Simulation summary

CsTmCdTe3 (Cmcm)
functional: GGA-PBE
volume of the unit cell (Z = 4): 925.9 Å³

cubic ZrO2 (Fm-3m)
functional: revPBE
unit-cell volume (12 atoms): 135.8 Å³

Zn5S2Se3 (I-4m2, no. 119)
functional: PET-OMat-S (machine-learned potential)
volume of the conventional unit cell: 444.2 Å³
number of formula units Z: 2

Ta2NbSi6 (C222)
functional: PET-OMat-S (machine-learned potential)
unit-cell volume: 265.1 Å³
number of formula units Z: 2

CoPt (Pm-3m)
functional: GGA-PBEsol
cell volume V: 26.30 Å³
number of formula units Z: 1

SrCu2N2 (P2/m, no. 10)
functional: MACE-MPA-0 (machine-learned potential)
unit cell volume (Z = 1): 73.27 Å³

Pb2SnSe2Te (I4mm)
functional: GGA-PBEsol
unit cell volume: 354.9 Å³
number of formula units Z: 2

AuPdSn2 (P-3m1)
functional: GGA-PBE
unit cell volume (4 atoms): 88.15 Å³

cadmium selenate (Cmcm, no. 63)
functional: r2SCAN+rVV10
cell volume (24 atoms): 334.3 Å³
volume per atom: 13.93 Å³

KCa2InI6 (R3, no. 146)
functional: r²SCAN
conventional cell volume (hexagonal axes, Z = 3): 1317 Å³

CdMg2Se3 (Immm, no. 71)
functional: PET-MAD-S 1.6 (machine-learned potential)
volume of the conventional unit cell: 256.4 Å³
number of atoms in the cell: 12
volume per atom: 21.37 Å³

PdCu3Zn4 (I4/mmm)
functional: r²SCAN
conventional cell volume (16 atoms): 206.1 Å³
volume per atom: 12.88 Å³

Y2MgCu2 (P4/mbm, no. 127)
functional: GGA-PBE
unit cell volume (Z = 2): 217.8 Å³
volume per atom: 21.78 Å³

HfTi3C2N2 (Pmm2, no. 25)
functional: PET-OMAD-S (machine-learned potential)
cell volume V: 81.62 Å³
number of atoms in the cell: 8

Ac5Mo2O12 (C2/m, no. 12)
functional: r2SCAN+U
unit-cell volume: 644.1 Å³
number of atoms in the cell: 38
volume per atom: 16.95 Å³

ScRh4In3 (R-3m)
functional: HSEsol
unit-cell volume (hexagonal axes, Z = 3): 380.7 Å³